We ran r2SCAN meta-GGA on 119Sn Mössbauer spectroscopy of Cu1 Pd2 Sn1 (#59) and found that its Sn Mössbauer isomer shift with respect to CaSnO3 or SnO2 is 1.41 mm/s, its ΔE_Q(Sn) is -0.29 mm/s, its Sn-site V_zz is 3.45 ×10²¹ V/m² and its EFG asymmetry parameter η at the Sn site is 0.02.